Compound  Space group  Theory  Result
As₃Ga₂In₂N  R3m  PET-OMat-S (machine-learned potential)  unit cell volume (hexagonal axes, 24 atoms) 566.1 Å³
AgAu₇  Fm-3m  PBEsol  conventional cell volume 542.8 Å³; number of formula units Z 4; volume per atom 16.96 Å³
Al₅GeNi₆  Cmmm  HSE06  volume of the conventional unit cell (24 atoms) 283.0 Å³; volume per atom 11.79 Å³
AgCuRh₆  C2/m  HSE06  unit cell volume 219.9 Å³; number of atoms in the cell 16
MgZnBr4  P2/m  PBE+D3(BJ)  volume of the unit cell (6 atoms) 154.3 Å³
Cd₄SeTe₅Zn₂  P3m1  HSE06  cell volume (Z = 1) 385.2 Å³; volume per atom 32.10 Å³
GaTa₂  I4/mmm  r2SCAN  cell volume V (Z = 2) 101.9 Å³
RaAg2GeO4  I222  r2SCAN  unit-cell volume 256.0 Å³; number of formula units Z 2
Hg₂MgTe₃  P-3m1  PBEsol  conventional cell volume (Z = 1) 161.8 Å³; volume per atom 26.96 Å³
D0a NbNi₃  -  r2SCAN  unit-cell volume (8 atoms) 96.32 Å³; volume per atom 12.04 Å³
C₄HN₅  P2₁/c  PET-OMAD-S+D3(BJ) (machine-learned potential)  unit cell volume 481.0 Å³; number of atoms in the cell 40
As₆GaIn₅  Pmm2  MACE-MPA-0 (machine-learned potential)  cell volume 344.7 Å³; number of formula units Z 1; volume per atom 28.73 Å³
Cd₂Cl₆LiNa  R3  r2SCAN  cell volume (hexagonal axes) 692.7 Å³; number of formula units Z 3
TiSnSe4  P3m1  PBE+D3(BJ)  volume of the conventional unit cell (6 atoms) 140.8 Å³
ZrCu2Ge  P63/mmc  r2SCAN  cell volume (8 atoms) 121.0 Å³; volume per atom 15.13 Å³
MgAu8  C2/m  r2SCAN  unit cell volume 629.3 Å³; number of atoms in the cell 36
MgRb₂Sn  Cmcm  r2SCAN  cell volume V (Z = 4) 693.1 Å³
WVO4  Pmn21  PBE  volume of the unit cell (Z = 2) 129.5 Å³; volume per atom 10.79 Å³
Al₂Co₃Ge  Cmmm  HSE06  unit-cell volume (12 atoms) 138.5 Å³
IrCuAl4  I422  PBE  unit-cell volume 184.8 Å³; number of atoms in the cell 12
KLi2As  R3m  B3LYP  conventional cell volume (hexagonal axes) 312.1 Å³; number of atoms in the cell 12; volume per atom 26.01 Å³
CsLiCeCl6  P-31c  r2SCAN+rVV10  conventional cell volume (Z = 2) 601.9 Å³; volume per atom 33.44 Å³
Mg3In2Sn3As8  P-42m  r2SCAN+rVV10  volume of the unit cell 1769 Å³; number of formula units Z 4
Ba2RhPt3Sn4  P-4m2  r2SCAN  cell volume 240.2 Å³; number of atoms in the cell 10